Crystal  Space group  Functional  Result
Cs$_{2}$KNaTe$_{2}$  #72  HSE06  calculated minimum direct band gap 2.98 eV; calculated electronic band gap E$_{g}$ with SOC included 2.63 eV; calculated smallest direct gap including spin–orbit coupling (SOC) 2.74 eV
ordered Ga$_{0.5}$Al$_{0.5}$S  #15  HSE06  calculated minimum direct band gap 2.35 eV; calculated electronic band gap E$_{g}$ with SOC included 2.27 eV